Calculated properties

1. Mo12Pt2AgAl (P2/m, #10): MACE-MPA-0 (machine-learned potential) volume of the conventional unit cell (16 atoms) 251.9 Å³, volume per atom 15.75 Å³
2. K2PdSe2 (Immm, #71): r2SCAN volume of the conventional unit cell (Z = 2) 271.1 Å³
3. InGa3BBi5 (R3m, #160): PBEsol volume of the conventional unit cell (hexagonal axes, Z = 3) 916.6 Å³
4. V6SnSi (Pm-3, #200): HISS volume of the conventional unit cell 108.7 Å³, number of formula units Z 1
5. VAsO5 (Pmn2_1, #31): PBE+D3(BJ) volume of the conventional unit cell (Z = 2) 183.9 Å³
6. Cu2HgGeS2Te2 (Fmm2): PET-MAD-S 1.6 (machine-learned potential) volume of the conventional unit cell (Z = 4) 773.5 Å³
7. SnGeSe2 (Cmc2_1, #36): vdW-DF-cx volume of the conventional unit cell 412.1 Å³, number of formula units Z 4
8. Hf9N10 (P-1): r2SCAN volume of the conventional unit cell (19 atoms) 229.0 Å³